Simulation summary

crystal & space group & method & total spin moment [μB/formula unit] \\
\hline
HfSb2 & Pnnm & r2SCAN & 0.00 \\